## Pt4AuSe8 (space group F-43m)
r2SCAN meta-GGA results
formation energy: -0.4 eV/atom

## ordered Mg₇Hf₀.₅Zr₀.₅ (space group Pm, no. 6)
r2SCAN meta-GGA results
elastic constant (C44): 42.7 GPa
elastic constant (C55): 8.2 GPa
elastic constant (C66): 25.3 GPa
elastic constant (C15): 0.2 GPa
elastic constant (C25): 1.0 GPa
elastic constant (C35): -1.9 GPa

## BaNiO₃ (space group P6₃mc, no. 186), +2% biaxial strain in the (10-10) plane, other dimensions held
DFT (PBEsol) results
mean distance to the nearest neighbour: 2.053 Å
shortest distance from Ba to its first shell of neighbours: 2.762 Å
longest distance from Ba to its first shell of neighbours: 3.628 Å

## La₂Ir₃ZnP₄ (space group P4̄m2, no. 115)
r2SCAN meta-GGA results
states at the Fermi level per eV per atom of its element (La 5d): 0.34
states at the Fermi level per eV per atom of its element (La 4f): 0.086
states at the Fermi level per eV per atom of its element (Ir 5d): 0.36
states at the Fermi level per eV per atom of its element (Zn 3d): 0.012
states at the Fermi level per eV per atom of its element (P 3p): 0.21

## Mg₂Pd₃Zn (space group P4/mmm, no. 123)
PET-OMat-S (machine-learned potential) results
lowest optical phonon at the zone centre (negative if imaginary): 80.52 cm⁻¹

## Ra₂GdSbO₆ (space group Fm3̄m, no. 225)
r2SCAN meta-GGA results
electron effective mass: 0.35 m_e

## TmCo2B2C (space group I4/mmm)
r2SCAN meta-GGA results
bulk modulus: 193 GPa

## ZrV2N (space group P4/nmm)
r2SCAN meta-GGA results
volume: 13 Å³/atom